HSE06+D3 predicts that mercurous nitrate (P21) has a cell volume V (Z = 8) of 622.0 Å³ and a volume per atom of 15.55 Å³.